DFT results

[r2SCAN meta-GGA] Ca5Ag2Sn5 (C2/m): density = 5.18 g/cm³
[r2SCAN meta-GGA] monoclinic W5Ta4 (C2/m): density = 18.15 g/cm³, mean distance to the nearest neighbour = 2.757 Å, lattice constant a = 10.23 Å, lattice constant b = 3.211 Å, lattice constant c = 9.690 Å, β of the conventional cell = 109.2 °
[DFT (PBEsol)] trigonal Li5NiN2 (P-3m1): density = 2.36 g/cm³, energy above competing phases = 27 meV/atom, states at Fermi level = 0.28 per eV per atom
[r2SCAN meta-GGA] tetragonal Y2Co3RuGe4 (P-4m2): density = 7.647 g/cm³, mean distance to the nearest neighbour = 2.502 Å, lattice constant a = 4.054 Å, lattice constant c = 9.858 Å, mean distance from the Y site to its 22 nearest neighbours = 3.372 Å
[r2SCAN meta-GGA] cubic Nb6BiSb (Pm-3): density = 9.823 g/cm³, mean distance to the nearest neighbour = 2.711 Å, mean distance from Bi to its 12 nearest neighbours = 2.979 Å, mean distance from Sb to its 12 nearest neighbours = 2.964 Å
[r2SCAN meta-GGA] cubic Fe5Al3 (Im-3m) (remark: elastically unstable): density = 5.99 g/cm³
[DFT (PBEsol)] triclinic In4Ag3AuAs8 (P-1): density = 7.561 g/cm³, mean distance to the nearest neighbour = 2.579 Å, lattice constant a = 6.315 Å, lattice constant b = 7.997 Å, lattice constant c = 8.465 Å, mean distance from Au to its 6 nearest neighbours = 2.705 Å
[r2SCAN+rVV10] melt-quenched amorphous Si0.61Y0.39O1.078N0.484 (remark: a learned potential made the glass): density = 3.78 g/cm³
[r2SCAN+rVV10] melt-quenched amorphous 35.5ZrO2–32.3TiO2–24.7HfO2–7.5Al2O3 (mol%) (remark: a learned potential made the glass): density = 5.70 g/cm³
[r2SCAN+rVV10] cubic ordered Mg0.75Zn0.25O (Pm-3m): density = 4.49 g/cm³, energy above competing phases = 17 meV/atom, cohesive energy = 4.98 eV/atom
[r2SCAN+rVV10] rhombohedral Al4C3: density = 2.99 g/cm³, energy above competing phases = -225 meV/atom, cohesive energy = 5.67 eV/atom; vs experiment: density = 2.95 g/cm³ (D71)
[r2SCAN meta-GGA] rhombohedral Hf2Ti6MnB18 (R-3m): density = 6.22 g/cm³, energy above competing phases = 41 meV/atom, cohesive energy = 6.74 eV/atom, states at Fermi level = 0.13 per eV per atom
[r2SCAN+rVV10] tetragonal TaSe4 (P4/mcc): density = 7.37 g/cm³, energy above competing phases = 41 meV/atom, cohesive energy = 4.40 eV/atom, states at Fermi level = 0.23 per eV per atom
[r2SCAN+rVV10] monoclinic Ca2MgWO6 (P2_1/c): density = 5.57 g/cm³, energy above competing phases = -33 meV/atom, cohesive energy = 6.24 eV/atom
[HSE06 hybrid DFT] hexagonal NaICl2 (P6_3/mmc): density = 2.766 g/cm³, mean distance to the nearest neighbour = 2.639 Å, lattice constant a = 4.443 Å, lattice constant c = 15.51 Å, mean distance from the Na site to its 6 nearest neighbours = 2.885 Å
[r2SCAN+rVV10] melt-quenched amorphous Ga15Ge20Se65 (remark: a learned potential made the glass): density = 4.40 g/cm³
[r2SCAN+rVV10] orthorhombic Mo3S7 (Cmcm): density = 4.14 g/cm³, cohesive energy = 4.62 eV/atom
[r2SCAN+rVV10] melt-quenched amorphous 48SnO2–37ZnO–15GeO2 (mol%) (remark: a learned potential made the glass): density = 6.09 g/cm³
[r2SCAN+rVV10] melt-quenched amorphous La0.36Si0.36B0.28O1.081N0.4 (remark: a learned potential made the glass): density = 4.273 g/cm³, Young's modulus = 84.386 GPa, mean coordination of the cations = 4.931, mean bond length = 2.106 Å, formation energy = -2.668 eV/atom
[r2SCAN+rVV10] amorphous La44Hf28Sr28 oxide (remark: a learned potential made the glass): density = 6.54 g/cm³
[r2SCAN meta-GGA] tetragonal Zn4SnP4 (P-4m2): density = 4.62 g/cm³, energy above competing phases = 30 meV/atom, cohesive energy = 2.76 eV/atom
[r2SCAN meta-GGA] monoclinic CrSb2S4Br (C2/m): density = 4.36 g/cm³, energy above competing phases = 29 meV/atom, cohesive energy = 3.31 eV/atom
[DFT (PBEsol)] TiW7 (Im-3m): density = 17.78 g/cm³, energy above competing phases = 4 meV/atom, states at Fermi level = 0.35 per eV per atom
[r2SCAN+rVV10] melt-quenched amorphous 33.3Nb2O5–66.7PbO (mol%) (remark: a learned potential made the glass): density = 6.444 g/cm³, Young's modulus = 48.2 GPa, mean coordination of the cations = 5.52, mean bond length = 2.236 Å, formation energy = -2.32 eV/atom